Simulation summary

Task: estimate the r2SCAN result for Fe5Sn [C2/m].
Answer: Fe 3d PDOS at EF (states/eV/Fe atom) 0.44, Sn 5s PDOS at EF (states/eV/Sn atom) 0.034 and Sn 5p PDOS at EF (states/eV/Sn atom) 0.26

Q: What does r2SCAN give for Sc4NiAl12 [Im-3m]?
A: The Sc 3d PDOS at EF (states/eV/Sc atom) is 0.54, the Ni 3d PDOS at EF (states/eV/Ni atom) is 0.20 and the Al 3p PDOS at EF (states/eV/Al atom) is 0.14.

Q: What does r2SCAN give for Sr2LaNi9 [R-3m]?
A: The Sr 4d PDOS at EF (states/eV/Sr atom) is 0.21, the La 5d PDOS at EF (states/eV/La atom) is 0.27, the La 4f PDOS at EF (states/eV/La atom) is 0.043 and the Ni 3d PDOS at EF (states/eV/Ni atom) is 0.61.

Task: estimate the r2SCAN result for Ca5Pd4 [Pnma].
Answer: Ca 3d PDOS at EF (states/eV/Ca atom) 0.30 and Pd 4d PDOS at EF (states/eV/Pd atom) 0.075